At the r2SCAN shifted to the HSE06 gap level, CoSbS (space group Pca21) shows a calculated excess of the optical onset over the energy gap of 0.24 eV, a direct absorption onset at α = 10 μm⁻¹ of 1.95 eV, an optical absorption coefficient for vertical transitions at a wavelength of 589 nm of 20 per μm and an ideal solar cell efficiency η (thickness L = 0.5 μm, direct absorption) of 25.2 %.
According to DFT (r2SCAN), CdO (space group R3m) has a ρ_calc of 6.546 g/cc, an avg. NN distance r_NN of 2.192 Å, an a-axis length of 3.628 Å, a cell parameter along the c axis of 42.86 Å and a ⟨d_NN⟩ (Cd site, 4-fold coordination) of 2.197 Å. Measurements on CdO (rock-salt, Fm-3m) find a density of 8.15 g/cm³.